DFT results

OsSbP in P2_1/c | r2SCAN+rVV10 | cell volume V: 214.6 Å³ | number of formula units Z: 4 | volume per atom: 17.88 Å³
MoSeTe in P-6m2 | rev-vdW-DF2 | volume of the unit cell: 136.8 Å³ | number of atoms in the cell: 6
Sc3Pd2In4 in P-6 | rMS-RPBEl | volume of the conventional unit cell (Z = 1): 185.8 Å³
Cr2Os6C in P-3m1 | r2SCAN meta-GGA | volume of the unit cell (Z = 1): 113.3 Å³